DFT results

formula, symmetry, functional, result
rhombohedral Sr3PbNiO6, R-3c, r2SCAN+U, elastic stiffness constant C11 190 GPa; elastic stiffness constant C12 71.8 GPa; elastic stiffness constant C13 55.1 GPa; elastic stiffness constant C33 251 GPa; elastic stiffness constant C44 52.1 GPa; elastic stiffness constant C14 10.8 GPa
monoclinic Mg2PtGa2, C2/m, DFT-r2SCAN, elastic stiffness constant C44 31.8 GPa; elastic stiffness constant C55 33.4 GPa; elastic stiffness constant C66 27.2 GPa; elastic stiffness constant C15 -4.3 GPa; elastic stiffness constant C25 10.9 GPa; elastic stiffness constant C35 6.1 GPa
LaRuO4F, C2/m, DFT-r2SCAN, elastic stiffness constant C44 4.6 GPa; elastic stiffness constant C55 24.3 GPa; elastic stiffness constant C66 3.4 GPa; elastic stiffness constant C15 11.3 GPa; elastic stiffness constant C25 -3.9 GPa; elastic stiffness constant C35 5.1 GPa
tetragonal TiVN, P4/nmm, DFT-r2SCAN, elastic stiffness constant C11 408 GPa; elastic stiffness constant C12 165 GPa; elastic stiffness constant C13 146 GPa; elastic stiffness constant C33 444 GPa; elastic stiffness constant C44 136 GPa; elastic stiffness constant C66 162 GPa
monoclinic Cu3Al14S24, Cm, DFT-r2SCAN, elastic stiffness constant C46 -15.6 GPa
tetragonal YZrSb, P4/nmm, r2SCAN+rVV10, elastic stiffness constant C11 124 GPa; elastic stiffness constant C12 81.2 GPa; elastic stiffness constant C13 58.9 GPa; elastic stiffness constant C33 157 GPa; elastic stiffness constant C44 47.0 GPa; elastic stiffness constant C66 79.0 GPa
orthorhombic Cs4Ni3F10, Cmce, r2SCAN+U, elastic stiffness constant C11 67.9 GPa; elastic stiffness constant C12 27.0 GPa; elastic stiffness constant C13 26.0 GPa; elastic stiffness constant C22 64.2 GPa; elastic stiffness constant C23 26.9 GPa; elastic stiffness constant C33 64.7 GPa
KAgF3, Pnma, DFT-r2SCAN, elastic stiffness constant C11 66.2 GPa; elastic stiffness constant C12 35.9 GPa; elastic stiffness constant C13 44.5 GPa; elastic stiffness constant C22 94.1 GPa; elastic stiffness constant C23 36.6 GPa; elastic stiffness constant C33 61.6 GPa